Crystal & Symmetry & Functional & Result \\
\hline
V3Sn & Cmcm, no. 63 & PBEsol & volume of the unit cell (Z = 4) 239.7 Å³; volume per atom 14.98 Å³ \\
Zr2NbSi & I-4 & r2SCAN & cell volume V 617.6 Å³; number of formula units Z 8 \\
Mg4AuCu2Ga & C2/m, no. 12 & PBEsol & cell volume (16 atoms) 261.9 Å³; volume per atom 16.37 Å³ \\
LuAuAl & P-62m & r2SCAN & volume of the unit cell (9 atoms) 178.2 Å³ \\
zinc-blende ZnSe & F-43m & PBE+D3(BJ) & unit cell volume 182.7 Å³; number of formula units Z 4 \\
Zr6CSb & R-3 & MS-B86bl & unit-cell volume (hexagonal axes, Z = 3) 502.4 Å³; volume per atom 20.93 Å³ \\
ZrTaC2 & P4/mmm, no. 123 & PET-OMAD-S (machine-learned potential) & unit-cell volume 46.82 Å³; number of formula units Z 1 \\
MnZn3Pt12 & Im-3m, no. 229 & MACE-MPA-0 (machine-learned potential) & unit cell volume (32 atoms) 484.4 Å³ \\
Ca2ZnAl3 & R-3m, no. 166 & PBEsol & volume of the unit cell (hexagonal axes) 366.3 Å³; number of formula units Z 3 \\
NaVMoCl6 & R3 & r2SCAN+U & unit cell volume (hexagonal axes, 27 atoms) 629.1 Å³ \\
RbAgS3 & C2/c, no. 15 & r2SCAN & conventional cell volume (20 atoms) 544.4 Å³; volume per atom 27.22 Å³ \\
ordered HgS0.5Te0.5 & I-42d, no. 122 & PBEsol & unit cell volume 475.5 Å³; number of atoms in the cell 16; volume per atom 29.72 Å³ \\
w-BAs & - & WC & conventional cell volume 54.62 Å³; number of formula units Z 2 \\
TbMn2Si2 & I4/mmm & r2SCAN & cell volume V (Z = 2) 166.8 Å³ \\
AgCuGa & P-6m2, no. 187 & r2SCAN+D3(BJ) & volume of the conventional unit cell (Z = 1) 43.44 Å³ \\
Sr5Bi3N & I4/mcm & r2SCAN+rVV10 & unit cell volume (Z = 4) 1204 Å³ \\
Na4CaP6O18 & C2/c, no. 15 & r2SCAN & unit cell volume (Z = 4) 1471 Å³ \\
In4AlAs5 & R3m, no. 160 & MACE-MPA-0 (machine-learned potential) & volume of the unit cell (hexagonal axes) 850.1 Å³; number of formula units Z 3 \\
ordered Hg0.6Zn0.4Te & Imm2, no. 44 & PBE & unit-cell volume 674.5 Å³; number of atoms in the cell 20 \\
ScLuO3 & R3c, no. 161 & PBE & unit-cell volume (hexagonal axes, 30 atoms) 386.8 Å³ \\
BaSiTeO6 & P312, no. 149 & r2SCAN+rVV10 & volume of the unit cell (9 atoms) 124.3 Å³ \\
Ag2GaO(BO3) & P-3, no. 147 & r2SCAN & unit cell volume (48 atoms) 564.5 Å³ \\
wurtzite InAs & - & SevenNet-0 (machine-learned potential) & unit cell volume 118.5 Å³; number of formula units Z 2 \\
RbPb2Cl5 & P21/c & vdW-DF3-opt2 & unit cell volume 887.7 Å³; number of formula units Z 4 \\